1. omega-titanium: r²SCAN states at the Fermi level 0.74 per eV per atom